| compound | symmetry | method | result |
|---|---|---|---|
| trigonal MoWSe3Te | P3m1 | PET-OMat-S+D3(BJ) (machine-learned potential) | cell volume 125.5 Å³; number of formula units Z 1 |
| trigonal Ti4Si2CN | P-3m1 | PET-MAD-S 1.6 (machine-learned potential) | cell volume 101.2 Å³; number of formula units Z 1; volume per atom 12.65 Å³ |
| triclinic HgCuNa2Br6 | P1 | r2SCAN+rVV10 | cell volume 279.7 Å³; number of atoms in the cell 10 |
| hexagonal AlAuNb | P-6m2 | r2SCAN | cell volume (3 atoms) 50.58 Å³; volume per atom 16.86 Å³ |